First-principles data

crystal & space group & functional & remark & bulk over shear modulus & longitudinal sound speed [km/s] & transverse sound speed [km/s] & mean sound speed [km/s] & Debye temperature [K] & minimum lattice thermal conductivity [W/(m K)] \\
\hline
skutterudite CoAs3 & Im-3 & r2SCAN & - & 1.27 & 6.09 & 3.77 & 4.16 & 479 & 1.1 \\
Sr$_{2}$Ca$_{5}$Sn$_{3}$N$_{2}$ & No. 65 & r2SCAN & metallic, and in good metals electrons carry most of the heat & 1.27 & 4.88 & 3.02 & 3.33 & 337 & 0.70 \\
LaMgPt$_{2}$P$_{2}$ & No. 164 & r2SCAN & metallic, and in good metals electrons carry most of the heat & 3.81 & 4.13 & 1.82 & 2.06 & 230 & 0.61 \\
Pd$_{4}$Pt$_{2}$Bi & No. 12 & r2SCAN & metallic, and in good metals electrons carry most of the heat & 5.43 & 3.83 & 1.47 & 1.67 & 196 & 0.59 \\